First-principles data

PBEsol gives NaYS2 in R-3m a formation enthalpy of -1.89 eV/atom. r²SCAN+U gives Mn(SeO3)2 in P21/c a formation enthalpy of -1.21 eV/atom. r²SCAN+rVV10 gives K3AuTe in Cmcm a formation enthalpy of -0.78 eV/atom. r²SCAN gives Cu5NiSn2 in R3m a formation enthalpy of 0.04 eV/atom. r²SCAN gives Ga4V7O16 in R-3m a formation enthalpy of -2.39 eV/atom. r²SCAN+rVV10 gives Nb2Sn3Pb in Fdd2 (remark: doubtful: it includes the strain energy of another functional's geometry) a formation enthalpy of -0.10 eV/atom. r²SCAN predicts that SrSc2S4 in P21/m has a formation enthalpy of -2.30 eV/atom. r²SCAN+rVV10 gives La4SiSbN in Cmcm a formation enthalpy of -1.11 eV/atom. r²SCAN+rVV10 predicts that CuAu2TaTe4 in I222 has a formation enthalpy of -0.11 eV/atom. r²SCAN+rVV10 gives AgBi2Cl8 in P-1 a formation enthalpy of -0.99 eV/atom. r²SCAN predicts that Ca8Au3Si12 in Amm2 has a formation enthalpy of -0.62 eV/atom. r²SCAN gives CoFeTe2 in Pc a formation enthalpy of -0.08 eV/atom. r²SCAN+rVV10 predicts that Gd(NO3)(OH)2 in P21 has a formation enthalpy of -1.66 eV/atom. MS-B86bl gives Pb6Hg2TeSSe6 in I4mm (remark: doubtful: it includes the strain energy of another functional's geometry) a formation enthalpy of -0.30 eV/atom. r²SCAN gives TaBe2 in Fd-3m (remark: doubtful: it includes the strain energy of another functional's geometry) a formation enthalpy of -0.22 eV/atom. r²SCAN+U gives Rb2PuO2Cl4 in C2/m a formation enthalpy of -2.25 eV/atom.